First-principles data

r2SCAN+D3 predicts that aluminum monosulfide (AlS) in R3m has a strongest Raman line above 50 cm⁻¹ of 210 cm⁻¹, a scattering efficiency of the strongest Raman line above 50 cm⁻¹ of 1582.7 10⁻⁹ per cm and steradian, a scattering efficiency of all the Raman lines above 50 cm⁻¹, longitudinal ones aside of 2023.8 10⁻⁹ per cm and steradian, a share of the strongest Raman line in the spectrum's area of 78 % and a highest vibration at Γ, without the longitudinal shift of 505 cm⁻¹. r2SCAN shifted to the HSE06 gap predicts that Sr2Sn intermetallic in Fm-3m has a refractive index at long wavelengths of 3.15, an electronic permittivity of 9.94, a refractive index at 589 nm of 3.74, an onset of direct absorption at 1 per μm of 0.92 eV, a theoretical onset above band gap of 0.01 eV and an onset of direct absorption at 10 per μm of 1.40 eV. r2SCAN gives MgAu2ZnAl intermetallic in P3m1 a field gradient Vzz (Mg) of 2.78 ×10²¹ V/m², a field gradient's asymmetry (Mg) of 0.00, a quadrupole coupling size (Mg) of 13.4 MHz, a highest NQR line (Mg) of 4.02 MHz, a field gradient Vzz (Zn) of -6.35 ×10²¹ V/m² and a field gradient's asymmetry (Zn) of 0.00. rMS-RPBEl predicts that PtNi3Al4 intermetallic in Im-3m has a theoretical band gap of 0.00 eV. r2SCAN predicts that the 193Ir Mössbauer resonance in IrPS in P2_13 has an isomer shift against Ir metal (Ir) of 0.01 mm/s. r2SCAN with HSE06 band edges predicts that Co_Cu in CuAl3P2Se2 in P-4m2 (remark: further charges may be stable) has an emission width at 300 K (hole capture at charge 0) of 0.22 eV. r2SCAN+U+rVV10 gives GaRhO2(SeO3) in P2_12_12_1 (spin-unpolarized) a volume of 11.0 Å³ per atom. HSE06 predicts that the lanthanum cobalt iron oxide La2CoFeO6 in Fm-3m has a theoretical least direct gap of 3.88 eV. r2SCAN gives HoNiC2 in Amm2 a bulk modulus of 173 GPa. PET-OMat-S (machine-learned potential) predicts that La4YCu5 intermetallic in P4/mmm has an elastic constant C44 of 21.31 GPa, a Poisson's ratio (Hill average) of 0.336, a longitudinal speed of sound in a polycrystal of 3.525 km/s, a transverse speed of sound in a polycrystal of 1.752 km/s and an elastic Debye temperature of 203.8 K. r2SCAN predicts that Sr2Ga2Sn3 intermetallic in C2/m has a permittivity at 633 nm (ε1) of -1.0 and a permittivity at 633 nm (ε2) of 20. r2SCAN+SOC predicts that AuInS in P21/c (remark: The undoped crystal's own electrons and holes change the coefficient by 10 μV/K or more up to 10¹⁸ per cm³ at 900 K, and the second set's often at heavier doping and lower temperature too. Those values hang on the gap, and on giving electrons and holes the same relaxation time. r2SCAN usually makes a gap too narrow. HSE06 gives these bands a gap of 1.37 eV) has a undoped Seebeck coefficient (best conducting, 600 K) of 402 μV/K, a undoped Seebeck coefficient (best conducting, 900 K) of 168 μV/K, a undoped Seebeck coefficient (second, 600 K) of 59 μV/K, a undoped Seebeck coefficient (second, 900 K) of -110 μV/K, a undoped Seebeck coefficient (third, 600 K) of -870 μV/K and a undoped Seebeck coefficient (third, 900 K) of -602 μV/K.